We ran r2SCAN on HfPt9In2 (space group P4/mmm) and found that its states at the Fermi level is 0.58 per eV per atom. When ordered Sc0.5Al0.5N (space group Cmmm) is calculated with optPBE-vdW, the highest zone-centre vibration of the computed cell is 763.9 cm⁻¹. When RhCuTl2F6 (space group Fm-3m) is calculated with r2SCAN+SOC, the r2SCAN gap with the coupling is 0.54 eV. When SnHF5 (space group C2/c) is calculated with r2SCAN+rVV10, the mean Bader charge (Sn) is 2.83 e, the mean Bader charge (H) is 0.75 e and the mean Bader charge (F) is -0.72 e. We ran r2SCAN on a neutral Zr vacancy in ZrTi3In2N2 (space group P3m1) and found that its change of the net moment by a vacancy is 0.00 μB. When C14H8Mn2N2O10 (space group P21/c) is calculated with r2SCAN+rVV10, the mean Bader basin volume (N) is 13.1 Å³, the mean Bader basin volume (H) is 4.0 Å³, the mean Bader basin volume (Mn) is 10.1 Å³, the mean Bader basin volume (C) is 8.6 Å³ and the mean Bader basin volume (O) is 15.7 Å³. When the (110) C15 Zn2Hf surface (space group Fd-3m) (outermost layer Zn, subsurface HfZn and, on the other side, outermost layer HfZn, subsurface Zn) is calculated with r2SCAN, the mean surface energy is 1.84 J/m² and the mean tensile surface stress averaged over directions is 1.5 N/m. When Ag4Pd2Ca (space group I4/mmm) is calculated with r2SCAN, the field gradient Vzz (Ca) is 0.66 ×10²¹ V/m², the field gradient's asymmetry (Ca) is 0.00, the quadrupole coupling size (Ca) is 0.654 MHz, the highest NQR line (Ca) is 0.140 MHz, the field gradient Vzz (Pd) is -3.73 ×10²¹ V/m² and the field gradient's asymmetry (Pd) is 0.00. When Pt3S4 (space group R-3m) is calculated with the Boltzmann equation for a metal (r2SCAN, scaled by Ziman's formula, with PBEsol's spin-orbit correction), the phonon-limited resistivity at 77 K by Ziman's formula in r2SCAN, with any correction for spin-orbit coupling is 6.99 μΩ cm. When Pt4Pd3Co (space group I4/mmm) is calculated with r2SCAN, the permittivity at 633 nm (ε1) is -19 and the permittivity at 633 nm (ε2) is 23. We ran HSE06 on a Mn atom occupying a Mg lattice site in ordered Mg0.5Zn0.5S (space group P-4m2) and found that its transition level above valence band (+1/0) is 0.13 eV and its transition level below conduction band (+1/0) is 3.68 eV. We ran r2SCAN on Ti2Ni3Pt4 (space group C2/m) and found that its magnetisation is 0.12 T and its spin polarisation at Fermi level is -7 %. We ran r2SCAN+SOC on holes in AlGaO3 (space group R32) and found that its highest power factor over relaxation time (300 K) is 25 ×10¹⁰ W/(m K² s), its highest power factor over relaxation time (600 K) is 49 ×10¹⁰ W/(m K² s) and its highest power factor over relaxation time (900 K) is 57 ×10¹⁰ W/(m K² s). We ran r2SCAN on RhCs3F7 (space group P4/mbm) and found that its distance to the next valence band of its spin is 0.00 eV and its distance to the valence top of the other spin is 0.25 eV. When hafnium silicon zirconium oxynitride glass (Hf0.67Si0.2Zr0.13O1.286N0.476) is calculated with r2SCAN (remark: a learned potential made the glass), the static dielectric constant is 18.429. We ran r2SCAN on In5Hf3 (space group Cmmm) and found that its absorption of a small sphere in water (400 to 700 nm) is 12 μm²/μm³ and its absorption of a small sphere in water (700 to 1350 nm) is 4.6 μm²/μm³.